Calculations on Tl₃Sc₃HfS₈ [R3̄m, No. 166] with r²SCAN yield a unit-cell volume (hexagonal axes, 45 atoms) of 1102 Å³ and a volume per atom of 24.48 Å³.

With PET-OMat-S (machine-learned potential), we obtain for MnCoNi₂ [Pmmm, No. 47] a unit-cell volume (4 atoms) of 45.47 Å³.